{"compound": "melt-quenched amorphous Zr₃₃.₃₃O₆₆.₆₇", "system": "Y_Zr", "method": "HSE06", "remark": "this method failed its lab check; a learned potential made the glass; the carrier often lies away from the defect", "site-to-site standard deviation of the ε(0/-1) transition level relative to the valence band maximum [eV]": 0.15}
{"compound": "melt-quenched amorphous Sn₃₃.₃₃O₆₆.₆₇", "system": "V_Sn", "method": "HSE06", "remark": "this method failed its lab check; a learned potential made the glass; often metastable", "site-to-site standard deviation of the ε(-2/-3) transition level relative to the valence band maximum [eV]": 0.37, "site-to-site standard deviation of the ε(-2/-4) transition level relative to the valence band maximum [eV]": 0.36}
{"compound": "melt-quenched amorphous Hf₁₆.₆₇Si₁₆.₆₇O₆₆.₆₇", "system": "C_Si", "method": "HSE06", "remark": "this method failed its lab check; a learned potential made the glass; the carrier often lies away from the defect", "site-to-site standard deviation of the ε(+1/0) transition level relative to the valence band maximum [eV]": 0.12, "site-to-site standard deviation of the ε(0/-1) transition level relative to the valence band maximum [eV]": 0.45, "site-to-site standard deviation of the ε(-1/-2) transition level relative to the valence band maximum [eV]": 0.46}
{"compound": "melt-quenched amorphous La₄₀O₆₀", "system": "Lu_La", "method": "HSE06", "remark": "this method failed its lab check; a learned potential made the glass; the carrier often lies away from the defect", "site-to-site standard deviation of the ε(0/-1) transition level relative to the valence band maximum [eV]": 0.13}
{"compound": "melt-quenched amorphous Al₄₀O₆₀", "system": "Eu_Al", "method": "HSE06", "remark": "this method failed its lab check; a learned potential made the glass; the carrier often lies away from the defect", "site-to-site standard deviation of the ε(+1/0) transition level relative to the valence band maximum [eV]": 0.25}
{"compound": "melt-quenched amorphous Si₄₂.₈₆N₅₇.₁₄", "system": "Hf_Si", "method": "HSE06", "remark": "this method failed its lab check in oxides; a learned potential made the glass; the carrier often lies away from the defect", "site-to-site standard deviation of the ε(+1/0) transition level relative to the valence band maximum [eV]": 0.54, "site-to-site standard deviation of the ε(0/-1) transition level relative to the valence band maximum [eV]": 0.35}
{"compound": "amorphous SiO2", "system": "S on O's site", "method": "HSE06", "remark": "this method failed its lab check; a learned potential made the glass; HSE06 spreads holes too much in silica; often metastable", "site-to-site standard deviation of the ε(0/-1) transition level relative to the valence band maximum [eV]": 0.27}
{"compound": "melt-quenched amorphous Al₄₂.₈₆O₄₂.₈₆N₁₄.₂₉", "system": "V_O", "method": "HSE06", "remark": "this method failed its lab check in oxides; a learned potential made the glass", "site-to-site standard deviation of the ε(+2/+1) transition level relative to the valence band maximum [eV]": 0.62, "site-to-site standard deviation of the ε(+1/0) transition level relative to the valence band maximum [eV]": 0.61, "site-to-site standard deviation of the ε(+2/0) transition level relative to the valence band maximum [eV]": 0.57}
{"compound": "melt-quenched amorphous Sr₂₀Ti₂₀O₆₀", "system": "Eu_Sr", "method": "HSE06", "remark": "this method failed its lab check; a learned potential made the glass", "site-to-site standard deviation of the ε(+1/0) transition level relative to the valence band maximum [eV]": 0.14}
{"compound": "melt-quenched amorphous Ta₂₈.₅₇O₇₁.₄₃", "system": "Mgᵢ", "method": "HSE06", "remark": "this method failed its lab check; a learned potential made the glass; the carrier often lies away from the defect", "site-to-site standard deviation of the ε(+2/+1) transition level relative to the valence band maximum [eV]": 0.17, "site-to-site standard deviation of the ε(+1/0) transition level relative to the valence band maximum [eV]": 0.23, "site-to-site standard deviation of the ε(+2/0) transition level relative to the valence band maximum [eV]": 0.19}